First-principles data

[DFT (r2SCAN)] tetragonal Ca₂Ge₇O₁₆ in P4̄b2, No. 117, neutral missing O atom, O-rich: defect formation energy = 3.9 eV
[DFT (r2SCAN)] tetragonal Sr₃SiO₅ in P4/ncc, No. 130, neutral missing O atom, 16g site at (0.09, 0.65, 0.41), under O-rich conditions: defect formation energy = 6.2 eV
[DFT (r2SCAN)] orthorhombic Tm₅Si₂Sb₂ in Cmce, No. 64, neutral missing Si atom, Si-rich: defect formation energy = 3.5 eV
[hybrid DFT (HSE06)] SrLaCuSe3 in P-1, neutral Cu-on-Se antisite (3-fold site), 36-atom cell, from the pure elements (remark: doubtful: it includes the strain energy of another functional's geometry): defect formation energy = 4.2 eV
[DFT (r2SCAN)] trigonal Na₂RhF₆ in P3̄1m, No. 162, neutral F self-interstitial, 27-atom cell, chemical potentials of the pure elements (remark: doubtful): defect formation energy = 0.5 eV
[DFT (r2SCAN)] Hf2Ni12P7 in P-6, neutral P vacancy, site 1e at 2/3 1/3 0, P-rich: defect formation energy = 1.7 eV
[DFT (r2SCAN)] monoclinic Ag₂HgGeTeSe₃ in Cm, No. 8, neutral missing Ag atom, Ag-rich: defect formation energy = 0.5 eV
[DFT (r2SCAN)] trigonal ScPbIO₆ in P312, No. 149, neutral missing O atom, 27-atom cell, chemical potentials of the pure elements: defect formation energy = 2.2 eV